At the r²SCAN level, the Co$_3$Fe (100) surface [No. 123] (top layer half a plane of Co, then FeCo) shows a WF of 4.5 eV. According to GGA-PBEsol, the In$_2$Cu$_3$ (0001) surface [No. 164] (10.8 Å thick film) has a WF of 4.1 eV. At the r²SCAN level, the Ga$_8$Cu$_2$La (114) surface [No. 139] shows a WF of 4.2 eV. According to r²SCAN, the (101) surface of ZrMnIr [Imma] (ending in half a plane of Zr over Mn) has a WF of 4.0 eV. At the r²SCAN level, the (21-30) surface of LaPd3Pt2 [P6/mmm] shows a WF of 4.0 eV. According to r²SCAN+D4, the TaAl$_2$S$_6$ (20$\bar{2}$1) surface [No. 162] has a WF of 6.1 eV. At the GGA-PBEsol level, the SnZnY$_2$ (100) surface [No. 11] (11.2 Å thick film) shows a WF of 3.8 eV. According to r²SCAN, a 2D slab of titanium diselenide has a WF of 5.4 eV. According to r²SCAN, the (110) surface of Tl2WCl4Br2 [C2/m] (11.4 Å film) has a WF of 4.6 eV. According to r²SCAN, the (331) surface of MoCo2Zn [Fm-3m] has a WF of 4.5 eV. At the HISS+SOC level, the NiHfGe$_2$ (100) surface [No. 129] (3.8 Å thick film) shows a WF of 4.7 eV. At the r²SCAN level, the manganese tetraboride (100) surface [No. 58] (top layer B, then B and B) shows a WF of 5.0 eV. According to r²SCAN, a sheet of ZrReS4 has a WF of 5.8 eV. According to r²SCAN, the L10-ordered IrMn (101) surface (top layer IrMn, then IrMn) has a WF of 4.9 eV. At the r²SCAN level, the PdUSb (10$\bar{1}$0) surface [No. 194] (top layer PdSb, then 2 U) shows a WF of 4.4 eV. According to r²SCAN, the CsCl-type AgSc (110) surface has a WF of 3.7 eV. At the r²SCAN+rVV10+SOC level, the (110) surface of TaPtZn2 [P4mm] (8.0 Å film) shows a WF of 4.6 eV. According to r²SCAN, the FeTiSb (100) surface [No. 62] has a WF of 3.2 eV. At the r²SCAN level, the Cu$_2$NaSi$_2$ (103) surface [No. 139] shows a WF of 3.9 eV. According to r²SCAN, the InMn$_3$C (111) surface [No. 221] (top layer half a plane of C, then Mn$_3$In) has a WF of 4.5 eV. At the r²SCAN level, the AlNi$_3$Si$_2$ (20$\bar{2}$1) surface [No. 191] (spin-restricted) shows a WF of 4.9 eV. At the r²SCAN level, the (001) surface of La4ZnIn3 [P4/mmm] (ending in In over La, In, La and Zn) shows a WF of 4.0 eV. At the r²SCAN+rVV10 level, the Ga$_3$Zr$_2$ (120) surface [No. 43] shows a WF of 4.4 eV. At the r²SCAN level, the Ir$_5$CoMg$_2$B$_2$ (110) surface [No. 127] (top layer half a plane of Co, then MgIr$_2$) shows a WF of 4.5 eV. At the r²SCAN+SOC level, the RhIrGe$_4$ (110) surface [No. 141] (6.2 Å thick film) shows a WF of 4.7 eV. According to DFT-LDA, a 2D slab of cobalt phosphorus trisulfide [No. 12] (1 monolayer) has a WF of 5.0 eV. At the r²SCAN level, the Ni$_7$B$_3$ (0001) surface [No. 186] (top layer 4 Ni, then 3 Ni) shows a WF of 4.8 eV. At the r²SCAN level, the D03 triiron aluminide (111) surface (top layer half a plane of Fe, then Fe and Fe) shows a WF of 3.9 eV. At the rMS-RPBEl level, the Ag$_2$Mg$_5$Ca (100) surface [No. 71] (9.0 Å thick film) shows a WF of 3.1 eV. According to r²SCAN, the B2 PtSc (111) surface [No. 221] (top layer half a plane of Sc, then Pt) has a WF of 3.2 eV. According to r²SCAN, the TlZnGd (10$\bar{1}$1) surface [No. 194] (top layer half a plane of Zn, then Tl) has a WF of 3.9 eV. According to r²SCAN, the VCr$_2$Te$_4$ (100) surface [No. 12] (top layer Te, then V) has a WF of 5.4 eV.